{"compound": "chalcopyrite BeSnAs2", "method": "r²SCAN", "total spin moment [μB per formula unit]": 0.00}
{"compound": "mixed-valence perovskite CsAuBr3", "method": "r2SCAN+rVV10", "magnetic moment [μB/formula unit]": 0.00}
{"compound": "triclinic Sc7ZrW12O48", "space_group": "#1", "method": "r²SCAN", "magnetic moment [μB per formula unit]": 0.00}
{"compound": "CaPd2Zn4", "space_group": "P42/mnm", "method": "r²SCAN", "net moment [μB/formula unit]": 0.00}